When Fe4W2O9 [#165] is calculated with PBE+U, the unit cell volume (30 atoms) is 337.8 Å³.
When MgCdTe2 [P3m1] is calculated with PBE, the unit cell volume is 141.5 Å³ and the number of formula units Z is 1.
We ran r2SCAN on Al2Zn2Ti3 [#65] and found that its unit cell volume (14 atoms) is 217.6 Å³.
We ran rVV10 on SnHf2Se4Te2 [#12] and found that its unit cell volume (Z = 2) is 514.8 Å³.
When Au2Ba [#191] is calculated with r2SCAN, the unit cell volume (3 atoms) is 85.00 Å³ and the volume per atom is 28.33 Å³.
When MoCr3ZrHf [#160] is calculated with PET-OMat-S (machine-learned potential), the unit cell volume (hexagonal axes) is 284.3 Å³ and the number of atoms in the cell is 18.
When ZrLa2CaO6 [#148] is calculated with HISS, the unit cell volume (hexagonal axes, 30 atoms) is 443.3 Å³.
We ran PBEsol on Al2AsSb [#8] and found that its unit cell volume is 416.8 Å³ and its number of atoms in the cell is 16.
We ran r²SCAN+rVV10 on OsMn3Nb2 [#194] and found that its unit cell volume is 173.5 Å³ and its number of formula units Z is 2.
When NiLaO3 [#74] is calculated with r2SCAN, the unit cell volume (20 atoms) is 222.2 Å³.
When Al4NP3 [#156] is calculated with MACE-MPA-0 (machine-learned potential), the unit cell volume (8 atoms) is 145.6 Å³ and the volume per atom is 18.20 Å³.
When CoRu [#221] is calculated with vdW-DF-cx, the unit cell volume is 24.28 Å³, the number of atoms in the cell is 2 and the volume per atom is 12.14 Å³.